Calculated properties

With r2SCAN+rVV10, we obtain for Rb2Rh2USe6 [C2/m, no. 12] a total spin moment of 0.00 μB per formula unit. Calculations on BiInTe [Pnma, no. 62] with vdW-DF-cx yield a total spin moment of 0.00 μB per formula unit. With DFT-PBEsol, we obtain for ramsdellite MnO2 [Pnma, no. 62] (remark: not the ground state) a total spin moment of 3.0 μB per formula unit. With r2SCAN+rVV10, we obtain for SnSiS3 [Pna21] a total spin moment of 0.00 μB per formula unit. Calculations on Ni2(SeO3)F2 [Pnma, no. 62] with r2SCAN+U yield a total spin moment of 0.00 μB per formula unit. Calculations on tetragonal perovskite TiSnO3 [P4mm, no. 99] with r2SCAN+U yield a total spin moment of 0.00 μB per formula unit. With DFT (r2SCAN), we obtain for MgCrO4 [P3121, no. 152] a total spin moment of 0.00 μB per formula unit. Calculations on SmCoGa5 [P4/mmm, no. 123] with DFT (r2SCAN) (remark: 4f moments left out) yield a total spin moment of 0.00 μB per formula unit. With DFT (r2SCAN), we obtain for TlLaCd2Se4 [P-3m1, no. 164] a total spin moment of 0.00 μB per formula unit. With WC, we obtain for alpha′-CoFe a total spin moment of 4.52 μB per formula unit. With hybrid DFT (HSE06), we obtain for Ca2ZnN2 [I4/mmm, no. 139] a total spin moment of 0.00 μB per formula unit. Calculations on Fe7Be6Al [P4/mmm, no. 123] with DFT (r2SCAN) (remark: the magnetic order is undecided) yield a total spin moment of 2.54 μB per formula unit. With DFT (r2SCAN), we obtain for Cu2MnIn [Fm-3m] a total spin moment of 4.02 μB per formula unit. With DFT-PBEsol, we obtain for TlCdCrBr6 [P312, no. 149] (remark: another spin order may be lower) a total spin moment of 3.00 μB per formula unit. With hybrid DFT (HSE06), we obtain for Ti3PdAg2 [P4/mmm, no. 123] (remark: another spin order may be lower) a total spin moment of 3.98 μB per formula unit. Calculations on Mg4CdTe5 [P63/mmc, no. 194] with HSE06+D3 yield a total spin moment of 0.00 μB per formula unit. With PBE+U, we obtain for LaVI5O16 [P21/c] a total spin moment of 1.00 μB per formula unit. With MS2, we obtain for Fe2Rh3Ge [P-3m1, no. 164] (remark: another spin order may be lower) a total spin moment of 7.94 μB per formula unit. Calculations on ZrSiS [P4/nmm, no. 129] with DFT (r2SCAN) yield a total spin moment of 0.00 μB per formula unit. With DFT (r2SCAN), we obtain for NbCo2Ni [P4/mmm, no. 123] a total spin moment of 0.87 μB per formula unit. Calculations on ErRhTe [F-43m, no. 216] with DFT-PBE (remark: 4f moments left out) yield a total spin moment of 0.00 μB per formula unit. Calculations on S3Cl2 [C2, no. 5] with r2SCAN+rVV10 yield a total spin moment of 0.00 μB per formula unit. Calculations on SrSbSe2F [P4/nmm, no. 129] with optB86b-vdW yield a total spin moment of 0.00 μB per formula unit. With DFT (r2SCAN), we obtain for CeThO4 [P4/mmm, no. 123] a total spin moment of 0.00 μB per formula unit.